DFT results

With r2SCAN, we obtain for Fe1 K2 O4 Zn1 in I-4 a mass density of 3.71 g/cm^3, an energy above the convex hull of competing phases of 26 meV per atom and an atomization energy per atom of 4.04 eV per atom.

With r2SCAN, we obtain for La3 Mg2 O14 Sb3 in Cm a mass density of 6.06 g/cm^3, an energy above the convex hull of competing phases of -28 meV per atom and an atomization energy per atom of 5.53 eV per atom.